Q: What does optB88-vdW give for TaNiGa (F-43m) (-1% biaxial strain in the (001) plane)?
A: The min. optical phonon freq. at Γ (imag. as negative) is 189.4 1/cm.

Q: What does r2SCAN give for LiCa2AgBr6 (R3) (+4.5% [1-100] uniaxial strain, lateral dimensions fixed)?
A: The min. optical phonon freq. at Γ (imag. as negative) is 36.77 1/cm.

Task: estimate the PBEsol result for wurtzite SiC (-0.5% uniaxial deformation along [11-20]).
Answer: min. optical phonon freq. at Γ (imag. as negative) 252.9 1/cm, κl,avg (300 K) 507.6 W/m·K, lattice thermal conductivity perpendicular to the c axis at 300 K 535.0 W/m·K, lattice thermal conductivity in the c direction at 300 K 452.7 W/m·K and isotropic average of the lattice thermal conductivity tensor at 300 K in the absence of isotopic disorder 575.5 W/m·K
Measurements on unstrained SiC (4H, P63mc) find a thermal conductivity of 345 W/(m K) (single crystal, along c, 300 K, semi-insulating). Measurements on unstrained SiC (6H, P63mc) find a thermal conductivity of 4.9 W/(cm K) (in the basal plane, 298 K). Measurements on unstrained SiC (phase not stated) find a thermal conductivity of 4.9 W/(cm K), or 490 W/(m K) (300 K).

Task: estimate the PET-OMAD-S+D3(BJ) (machine-learned potential) result for Mg2CdZnSe4 (I-42m).
Answer: min. optical phonon freq. at Γ (imag. as negative) 48.33 1/cm, κl,avg (300 K) 4.403 W/m·K, lattice thermal conductivity perpendicular to the c axis at 300 K 4.744 W/m·K, lattice thermal conductivity in the c direction at 300 K 3.721 W/m·K and isotropic average of the lattice thermal conductivity tensor at 300 K in the absence of isotopic disorder 4.506 W/m·K

Q: What does r2SCAN+D3(BJ) give for PNO2F6 (C2/m) (at p = 3 GPa)?
A: The min. optical phonon freq. at Γ (imag. as negative) is 59.90 1/cm.

Q: What does HSE06 give for Ge5C (P3m1)?
A: The min. optical phonon freq. at Γ (imag. as negative) is 61.82 1/cm.

Q: What does HSE06 give for Au2AgZn (P4/mmm) (at p = 4 GPa)?
A: The min. optical phonon freq. at Γ (imag. as negative) is 67.66 1/cm.

Task: estimate the r2SCAN result for Na2ZnSiS2Se2 (Fmm2).
Answer: min. optical phonon freq. at Γ (imag. as negative) 67.28 1/cm